DFT-HSE06 gives CrFePt2 intermetallic (space group I-4m2, tetragonal) a conventional cell volume of 116.6 Å³ and a number of formula units Z of 2.

DFT (LDA) predicts that NbCo2Pt (space group Fm-3m) (remark: doubtful) has a unit cell volume of 202.6 Å³ and a number of formula units Z of 4.

DFT-r2SCAN gives chalcopyrite cadmium silicon diarsenide (space group I-42d, tetragonal) a conventional cell volume (Z = 4) of 383.9 Å³.

DFT-r2SCAN predicts that copper indium scandium oxide (Cu2InScO4) (space group P2/m, monoclinic) has a unit cell volume (Z = 1) of 105.8 Å³ and a volume per atom of 13.23 Å³.

DFT (LDA) gives lanthanum palladium zinc silicide (LaPdZn2Si) (space group Imm2, orthorhombic) a unit cell volume (10 atoms) of 178.6 Å³.

PBEsol+U gives calcium zinc oxide (Ca3ZnO4) (space group Cmmm, orthorhombic) a unit cell volume of 199.5 Å³, a number of atoms in the cell of 16 and a volume per atom of 12.47 Å³.

SG4 gives In3Ga5Al2P6As4 (space group C2, monoclinic) a unit-cell volume of 904.0 Å³, a number of formula units Z of 2 and a volume per atom of 22.60 Å³.

r2SCAN+U predicts that Ti2VP3O14 (space group R-3, rhombohedral) has a volume of the conventional unit cell (hexagonal axes) of 1654 Å³ and a number of formula units Z of 6.